r2SCAN run on La2Rh2In3 intermetallic (space group C2/m) finished: C11 = 128 GPa, C12 = 65.0 GPa, C13 = 63.5 GPa, C22 = 111 GPa, C23 = 69.6 GPa, C33 = 107 GPa
r2SCAN with HSE06 band edges run on magnesium scandium gallium oxide MgScGaO4 (space group Imma), V_{O}, site 8h at 0 0.01 0.25 (remark: further charges may be stable) finished: zero-phonon line (ZPL) for hole capture at q = +1 = 2.89 eV, lattice reorganization energy λ (h⁺ capture, initial q = +1) = 1.71 eV, average phonon energy for hole capture in charge state +1 = 43 meV, Huang–Rhys factor (lower bound) for hole capture in the +1 charge state = 39.8, classical hole capture barrier (q = +1) = 0.20 eV, peak photon energy emitted if hole capture by the +1 charge state is radiative = 1.18 eV
r2SCAN run on AuInGa intermetallic (space group P4/nmm) finished: Im ε_inter at ħω = 3 eV = 8.3, Im ε_inter at ħω = 5 eV = 4.0
r2SCAN run on copper gallium chloride CuGaCl4 (space group Pna21) finished: calculated smallest direct band-gap energy E_g,dir = 2.35 eV
HSE06 run on zircon-type ZrSiO4, V_{O}–F_{O} pair finished: E_bind (p-type limit, E_F = E_v, isolated defects minus complex) = 0.32 eV, E_bind (E_F = E_v + E_g/2, isolated defects minus complex) = 0.32 eV, E_bind (neutral defects, isolated defects minus complex) = 0.69 eV
r2SCAN+rVV10 shifted to the HSE06 gap run on C5H9N3 (space group P212121) finished: energy at which direct absorption first reaches 1 per micrometre = 5.23 eV, calculated offset of the absorption onset above the band gap = 0.12 eV, energy at which direct absorption first reaches 10 per micrometre = 5.27 eV, linear absorption coefficient (direct transitions, 589 nm) = 0.00 per μm, η_max of an ideal 0.5 μm thick solar cell (direct transitions only) = 0.0 %
r2SCAN run on calcium gallium phosphide Ca3GaP3 (space group Pnma) finished: hole effective mass along the b axis = 0.25 m_0, hole mass parallel to the c-axis = 1.2 m_0, hole effective mass along [100] = 1.4 m_0
r2SCAN run on magnesium iron ruthenium carbide MgFe2RuC (space group P4/mmm), 99Ru Mössbauer resonance finished: ruthenium isomer shift referenced to metallic ruthenium = -0.32 mm/s, quadrupole coupling eQV_zz at the Ru site = -0.77 mm/s, main component V_zz of the EFG tensor at Ru = -9.98 ×10²¹ V/m², ruthenium electric field gradient (EFG) asymmetry parameter = 0.29
r2SCAN run on Ca3Au4In2 (space group C2/m) finished: DOS at E_F = 0.52 per eV per atom
r2SCAN run on aluminum hydroxide (space group P212121) finished: E_hull = 0.0 meV/atom, E_coh = 4.61 eV per atom, density ρ = 2.77 g/cm³ [experiment: Al(OH)3 (P21/c): cohesive energy 716.42 kcal/mol (enthalpy of atomisation at 298.15 K); Al(OH)3 (phase not stated): density 2.4 g/cm³ (288 to 298 K)]
r2SCAN+rVV10 run on NH4Li(NH3)4PNH2S3·NH3 (space group P-1) finished: main component V_zz of the EFG tensor at Li = -0.049 ×10²¹ V/m², lithium electric field gradient (EFG) asymmetry parameter = 0.83, magnitude of the Li quadrupole coupling constant = 0.047 MHz, highest NQR transition frequency for Li = 0.026 MHz, main component V_zz of the EFG tensor at P = -1.46 ×10²¹ V/m², phosphorus electric field gradient (EFG) asymmetry parameter = 0.86
r2SCAN run on CaZrV2O8 (space group I-4m2), at 300 K finished: grain-interior phonon thermal conductivity parallel to a at 100 nm grain size = 4.1 W/(m·K), intragranular κ_lat along the b axis (grain size 100 nm) = 4.1 W/(m·K), κ_L ∥ c (within one 100 nm grain) = 5.8 W/(m·K)
HSE06 run on Ca2CuInO3S (space group P4/nmm) finished: calculated minimum vertical band gap = 1.974 eV, median optical transition energy E_med = 7.996 eV
r2SCAN run on strontium indium aluminum telluride SrInAlTe4, (100) slab, about 12 Å thick (on the ordered crystal's own axes) finished: calculated minimum vertical band gap = 1.761 eV
r2SCAN run on calcium magnesium aluminum oxide Ca3MgAl6O12 (space group R3m) finished: net spin moment = 0.00 μ_B/atom
r2SCAN + spin-orbit coupling run on iridium diselenide (space group Pnma) (remark: The undoped crystal's own electrons and holes change the coefficient by 10 μV/K or more up to 10²¹ per cm³ at 300 K, up to 10²¹ at 600 K and up to 10²¹ at 900 K, and the second set's often at heavier doping and lower temperature too. Those values hang on the overlap, and on giving electrons and holes the same relaxation time. r2SCAN can close a real gap. HSE06 gives these bands no gap) finished: relaxation-time-normalized electrical conductivity of the undoped crystal parallel to the c axis at 300 K = 15 ×10¹⁸ per Ω m s, relaxation-time-normalized electrical conductivity of the undoped crystal parallel to the c axis at 600 K = 18 ×10¹⁸ per Ω m s, relaxation-time-normalized electrical conductivity of the undoped crystal parallel to the c axis at 900 K = 23 ×10¹⁸ per Ω m s